Task: estimate the r²SCAN+SOC result for W$_3$TiC$_2$Ge$_2$ (space group P3m1, trigonal).
Answer: unit cell volume 106.1 Å³ and number of formula units Z 1

Q: What does r2SCAN give for Mo$_3$N$_{20}$ (space group I4$_1$/amd, tetragonal)?
A: The unit cell volume is 2629 Å³ and the number of formula units Z is 4.

Task: estimate the mBEEF result for Cd$_4$LaY (space group F$\bar{4}$3m, cubic).
Answer: cell volume V 598.5 Å³, number of atoms in the cell 24 and volume per atom 24.94 Å³

Q: What does r²SCAN+rVV10 give for PaOCl$_3$ (space group C2/m, monoclinic)?
A: The unit cell volume (Z = 4) is 508.6 Å³.

Task: estimate the PBEsol result for Ga2PSb (space group P3m1).
Answer: volume of the unit cell (4 atoms) 96.57 Å³ and volume per atom 24.14 Å³

Task: estimate the r2SCAN result for Mg3NbPd4 (space group P4/mmm).
Answer: cell volume (8 atoms) 125.8 Å³ and volume per atom 15.73 Å³

Task: estimate the MACE-MPA-0 (machine-learned potential) result for Co$_2$NiCu$_2$Al$_5$ (space group Cm, monoclinic).
Answer: cell volume 267.0 Å³ and number of formula units Z 2

Task: estimate the PBE+D3 result for GaN.
Answer: unit cell volume 46.72 Å³ and number of atoms in the cell 4

Q: What does OFR2 give for Pb4S3Te (space group Amm2)?
A: The cell volume V (16 atoms) is 446.3 Å³ and the volume per atom is 27.90 Å³.

Task: estimate the r²SCAN+D3(BJ) result for ordered AsSbS$_{1.5}$Te$_{1.5}$ (space group R$\bar{3}$m, rhombohedral).
Answer: volume of the unit cell (hexagonal axes) 766.9 Å³ and number of atoms in the cell 30

Q: What does PBE give for FeIr$_3$ (space group Pm$\bar{3}$m, cubic) (remark: not the ground state)?
A: The cell volume V (4 atoms) is 56.04 Å³ and the volume per atom is 14.01 Å³.

Q: What does r²SCAN-L give for ZrRuCoAl (space group F$\bar{4}$3m, cubic)?
A: The unit-cell volume (16 atoms) is 234.2 Å³ and the volume per atom is 14.64 Å³.

Task: estimate the revPBE result for cuprite Cu$_2$O.
Answer: cell volume V 82.36 Å³ and number of formula units Z 2

Task: estimate the PET-MAD-S 1.6 (machine-learned potential) result for Y$_2$RhSi$_2$ (space group P4/mbm, tetragonal).
Answer: unit cell volume 190.1 Å³, number of atoms in the cell 10 and volume per atom 19.01 Å³

Task: estimate the r2SCAN result for CaZn$_2$O$_3$ (space group Immm, orthorhombic).
Answer: unit cell volume 138.0 Å³ and number of formula units Z 2

Task: estimate the r2SCAN result for RuAg3F6 (space group P21/c).
Answer: unit cell volume 282.8 Å³ and number of formula units Z 2